Compound, Symmetry, Case, Functional, Remark, Result
Cr2FeIr8 intermetallic, No. 12, -, r2SCAN, -, ΔHf -0.16 eV per atom
LaAcCrN4, P21/m, -, r2SCAN shifted to the HSE06 gap, -, n∞ 2.62; high-frequency relative permittivity 6.87; index of refraction n for 589 nm light 2.81; static electronic birefringence 0.071; optical anisotropy Δn (589 nm) 0.105; Abbe number Vd 10
amorphous Sb22Ge7Te71, -, -, r2SCAN with HSE06's shift, a learned potential made the glass, real part of the refractive index at 1550 nm 4.883
ordered Ga0.625Al0.375As, No. 160, -, GFN1-xTB (tight binding), -, cell volume per atom 23.1 Å3/atom
C4S6, No. 14, -, HSE06+D3(BJ), -, calculated band gap Eg 2.32 eV
CeCo2Al8 intermetallic, No. 55, -, r2SCAN, -, ΔHf -0.45 eV per atom
ordered Mn2FeGe0.5Si0.5, No. 115, -3.6% isotropic strain within the (001) plane, PBEsol+SOC, doubtful, net spin moment 0.52 μ_B/atom
Sr3Rh2Zn intermetallic, No. 167, -, r2SCAN, -, EFG Vzz (Zn) -9.31 ×10²¹ V/m²; η of the EFG at Zn 0.00; absolute value of eQV_zz/h at the zinc nucleus 27.5 MHz; highest nuclear quadrupole resonance frequency of zinc 8.24 MHz
3R-MoS2, No. 160, "rhodium-for-molybdenum substitution (Rh(Mo)), on 1 of 16 sublattice sites", HSE06+SOC, -, calculated widest band gap in the vicinity of the Fermi level 0.859 eV; calculated electronic gap between occupied and empty levels 0.859 eV; net μ_spin per cell 2.982 μ_B; largest single-site spin moment (m_max) 0.585 μ_B; magnitude of the largest atomic orbital magnetic moment 0.044 μ_B
TaW3 intermetallic, No. 71, -, PBEsol with spin–orbit coupling, -, bulk resistivity at room temperature 4.5 μΩ-cm
Al5Ge, Cmmm, -, r2SCAN, -, EFG Vzz (Ge) 0.96 ×10²¹ V/m²; η of the EFG at Ge 0.06; absolute value of eQV_zz/h at the germanium nucleus 4.53 MHz; highest nuclear quadrupole resonance frequency of germanium 0.754 MHz
Cd5ZnSeS3Te2, No. 8, -, CAM-B3LYP, -, mixing enthalpy with respect to Cm Cd5ZnSe4Te2 and Cm Cd5ZnS4Te2 -0.356 meV/atom
Zr0.75Mg0.25, No. 194, randomly mixed alloy, r2SCAN, -, ΔHf 0.05 eV per atom
Mn2Te2Se, No. 166, -, r2SCAN+rVV10, -, electronic density of states at the Fermi level N(EF) 0.28 per eV per atom
strontium mercury phosphide Sr2HgP2, No. 139, -, r2SCAN, -, density 4.67 g/cm^3; signed distance to the hull of all other phases (positive above) 22 meV/atom; cohesive energy per atom 3.15 eV per atom
calcium copper iron oxide Ca4Cu2Fe2O9, No. 26, -, r2SCAN+U, -, net spin moment 0.00 μ_B/atom
calcium palladium silver antimonide Ca2Pd4AgSb3, No. 115, -, r2SCAN, "metallic, and in good metals electrons carry most of the heat", Pugh's ductility index (B/G) 6.23; vl 3.81 km s⁻¹; transverse acoustic velocity 1.38 km s⁻¹; Debye-averaged speed of sound 1.57 km s⁻¹; characteristic Debye temperature Θ 167 K; minimum lattice thermal conductivity 0.47 W/(m·K)
NdHoGeCl2, No. 156, -, r2SCAN+rVV10, -, energy offset between the first and second valence bands 0.00 eV
Rb3HIBr, No. 12, -, r2SCAN+rVV10, -, formation energy relative to the convex hull 51 meV/atom; cohesive energy per atom 2.57 eV per atom; density 3.29 g/cm^3; DFT+SOC formation energy -1.268 eV per atom
Ti5Ta5Ge6, Amm2, -, r2SCAN, -, interband contribution to ε2 at 3 eV 15; interband contribution to ε2 at 5 eV 11
MgNiAs2O7, P21/c, -, r2SCAN+U, -, "r2SCAN+U BTE phonon MFP at 50% thermal conductivity accumulation at 300 K 45.1 nm; four-phonon contribution to the total scattering rate of heat-carrying phonons at 300 K (BTE, r2SCAN+U) 12.9 %"
lithium protactinium molybdenum oxide Li2PaMoO6, No. 2, -, r2SCAN, -, formation energy relative to the convex hull 103 meV/atom; cohesive energy per atom 5.96 eV per atom; density 6.21 g/cm^3; DFT+SOC formation energy -2.753 eV per atom
barium magnesium gold silicide Ba2MgAu6Si, No. 166, -, r2SCAN, -, interband contribution to ε2 at 3 eV 7.2; interband contribution to ε2 at 5 eV 4.9
SrAg2GeSe4, No. 23, -, r2SCAN with spin–orbit coupling, "The undoped crystal's own electrons and holes change the coefficient by 10 μV/K or more up to 10¹⁹ per cm³ at 600 K and up to 10¹⁹ at 900 K, and the second set's often at heavier doping and lower temperature too. Those values hang on the gap, and on giving electrons and holes the same relaxation time. r2SCAN usually makes a gap too narrow. HSE06 gives these bands a gap of 0.73 eV", "undoped electrical conductivity over relaxation time along the a axis at 300 K 0.0070 ×10¹⁸ per Ω m s; undoped electrical conductivity over relaxation time along the a axis at 600 K 0.28 ×10¹⁸ per Ω m s; undoped electrical conductivity over relaxation time along the a axis at 900 K 1.2 ×10¹⁸ per Ω m s; σb/τ (undoped, 300 K) 0.0059 ×10¹⁸ per Ω m s; σb/τ (undoped, 600 K) 0.23 ×10¹⁸ per Ω m s; σb/τ (undoped, 900 K) 1.0 ×10¹⁸ per Ω m s"
Sn(NH2)2F2, No. 12, 300 K, r2SCAN+rVV10, -, 100 × F_cubic/F_harmonic at classical thermal displacements 19
barium calcium hydride Ba2CaH6, No. 164, -, r2SCAN, -, Bader volume averaged over Ba sites 26.9 Å3; Bader volume averaged over Ca sites 14.0 Å3; Bader volume averaged over H sites 12.9 Å3
AgInSnS4, Imma, -, r2SCAN, -, EFG Vzz (Ag) 0.074 ×10²¹ V/m²; η of the EFG at Ag 0.35; EFG Vzz (In) 3.94 ×10²¹ V/m²; η of the EFG at In 0.75; absolute value of eQV_zz/h at the indium nucleus 73.5 MHz; highest nuclear quadrupole resonance frequency of indium 11.7 MHz
V2Si4O11, No. 2, -, r2SCAN+DMFT at 600 K, -, magnetic-ion contribution to the states at the poorer edge of the DMFT gap (0 if there is no gap or a wide band sets it) 88 %
BaAuIn intermetallic, No. 187, -, r2SCAN, -, In 5p electron count per atom (filled states) 2.6; centroid of the occupied In 5p PDOS (EF = 0) -1.82 eV
MnGaGe, P4/nmm, -, r2SCAN+SOC, -, calculated band gap Eg 0.00 eV
Cs3Y2I9, P63/mmc, -, r2SCAN+rVV10, -, DOS effective mass md* of the conduction band 0.85 m_0; NC (300 K) 2e+19 per cm³; spacing of the two lowest CBs 0.00 eV; hole effective mass 1.8 m_0; DOS effective mass m*_DOS (holes) 2.1 m_0; effective density of states at the valence band edge at 300 K 7.4e+19 per cm³
CrNb11N6, Cm, "double counting: following, bands: pbesol, kelvin: 600", "PBEsol+DMFT at 600 K, paramagnetic", -, "PM-state E_gap (DMFT) 0.0 eV; correlation-induced mass enhancement calculated with DMFT 1.51; linear specific-heat coefficient γ (DMFT, per f.u.) 31.1 mJ/(mol K²); DMFT local moment m_loc on long timescales 1.35 μ_B; DMFT local moment μ_loc (instantaneous) 2.44 μ_B"